First-principles data

Cd3Ga3Ge2Pt [No. 189] (P = 9 GPa) was studied in HSEsol (remark: doubtful), where its DOS near EF (about ±0.2 eV) equals 0.245 states/eV per atom.
Hf2SnS4Te2 [P3m1] (-0.8% biaxial strain in the (0001) plane) was studied in r2SCAN+D3(BJ), where its DOS near EF (about ±0.2 eV) equals 0.202 states/eV per atom, its strain energy equals 1.482 meV per atom and its mean in-plane stress σ∥ (positive = tensile) equals -1.154 GPa.